Computed values

- ordered Ti2Mg0.75Cd0.25 [C2/m]: PBEsol (remark: doubtful: the average over energy may be far from the value at the Fermi level itself, and can even change the other way) density of states within about 0.4 eV of the Fermi energy 0.749 states/eV per atom